Computed values

Task: estimate the r2SCAN+rVV10 result for RbAg2Sc3Te6 in #12.
Answer: electric field gradient Vzz at Rb -3.08 ×10²¹ V/m², asymmetry parameter η of the Rb EFG tensor 0.44, absolute value of the nuclear quadrupole coupling constant of rubidium 9.93 MHz, highest nuclear quadrupole resonance frequency of rubidium 5.12 MHz, electric field gradient Vzz at Ag -3.33 ×10²¹ V/m² and asymmetry parameter η of the Ag EFG tensor 0.08

Task: estimate the r2SCAN+rVV10 result for Y4CuTe2Se in #10.
Answer: g(EF) 0.64 per eV per atom

Q: What does r2SCAN + SOC give for free carriers (electrons) in Mg2HgZnSe4 in #121?
A: The Seebeck coefficient at 900 K and a carrier concentration of 1e+18 cm⁻³ is -407 μV/K, the Seebeck coefficient at 900 K and a carrier concentration of 1e+19 cm⁻³ is -218 μV/K and the Seebeck coefficient at 900 K and a carrier concentration of 1e+20 cm⁻³ is -81 μV/K.

Q: What does r²SCAN give for amorphous Fe50Ni33P17 alloy (remark: a learned potential made the glass)?
A: The harmonic vibrational heat capacity per unit mass at 500 K is 0.458 J g⁻¹ K⁻¹ and the harmonic vibrational heat capacity per unit mass at 600 K is 0.463 J g⁻¹ K⁻¹.

Q: What does r²SCAN give for the (010) surface of Li2BrI in Cm (6.5 Å film)?
A: The surface electron affinity χ is 1.57 eV.

Task: estimate the r2SCAN+U result for CaCuGe2O6 in C2/c.
Answer: E above hull 58 meV atom⁻¹ and ρ 4.35 g/cm³

Task: estimate the r²SCAN result for SrPbTi2O6 in #123.
Answer: calculated direct band gap 1.93 eV

Task: estimate the HSE result for cobalt at the magnesium position (Co_{Mg}) in Mg3WN4 in #31 (site 4b at 0.25 0.33 0.5).
Answer: (+1/0) thermodynamic transition level above the valence band edge 0.99 eV, (+1/0) thermodynamic transition level below the conduction band edge 3.84 eV, (0/-1) thermodynamic transition level above the valence band edge 4.02 eV and (0/-1) thermodynamic transition level below the conduction band edge 0.80 eV

Q: What does r2SCAN+rVV10 give for Ti2AuZnSb3 in Cm?
A: The cell volume per atom is 20.1 A^3/atom.

Q: What does r²SCAN give for Sc4HfAu5 in #123?
A: The mean local plus induced spin moment per Hf atom is 0.70 μ_B.

Q: What does r²SCAN give for Na3Np3ZrS8 in #166?
A: The magnetic polarization J is 0.38 T.

Task: estimate the GGA-PBEsol result for lutetium at the titanium position (Lu_{Ti}) in L12 TiIr3 in #221 (1 in 8).
Answer: average DOS within approximately ±0.4 eV of the Fermi level 0.773 states/eV per atom